InMo electrode on a-Al2O3 by r²SCAN with HSE06 band edges (remark: a learned potential made the glass; doubtful) → Schottky barrier height for holes 4.411 eV
Co3Fe on amorphous Al2O3 by r²SCAN with HSE06 band edges (remark: a learned potential made the glass; doubtful) → Schottky barrier height for holes 3.936 eV
crystalline Ti3ScC4 electrode on a-ZrO2, with 2 interfacial O atoms per nm² by r²SCAN with HSE06 band edges (remark: a learned potential made the glass; doubtful) → Schottky barrier height for holes 4.327 eV
Ga(010)/monolayer BiOI by r²SCAN+rVV10 with HSE06 band edges (remark: this method failed a lab check: a barrier's change between two contacts, against spectra) → Schottky barrier height for holes 2.32 eV
crystalline V3WN4 on amorphous ZrO2 with 4.5 O/nm² between them by r²SCAN with HSE06 band edges (remark: a learned potential made the glass; doubtful) → Schottky barrier height for holes 3.032 eV
a-Ti0.7La0.3O1.85/GaN gate stack by r²SCAN with hybrid band edges (remark: a learned potential made the glass) → valence band offset (hole barrier) 0.799 eV
CaTa electrode on a-ZrO2 by r²SCAN with HSE06 band edges (remark: a learned potential made the glass; doubtful) → Schottky barrier height for holes 4.346 eV
a-Mg0.7Al0.3O1.15/GaN gate stack by r²SCAN with hybrid band edges (remark: a learned potential made the glass) → valence band offset (hole barrier) 1.50 eV
orthorhombic CrB(010)/monoclinic BiS2(10-1) by r²SCAN+rVV10 with HSE06 band edges (remark: this method failed a lab check: a barrier's change between two metals on one substrate) → Schottky barrier height for holes 1.03 eV
crystalline Cu3Ni electrode on a-ZrO2, with 2 interfacial O atoms per nm² by r²SCAN with HSE06 band edges (remark: a learned potential made the glass; doubtful) → Schottky barrier height for holes 2.842 eV
Co3Mg on amorphous HfO2 by r²SCAN with HSE06 band edges (remark: a learned potential made the glass; doubtful) → Schottky barrier height for holes 4.313 eV
Ag electrode on a-HfO2 by r²SCAN with HSE06 band edges (remark: a learned potential made the glass; doubtful) → Schottky barrier height for holes 3.869 eV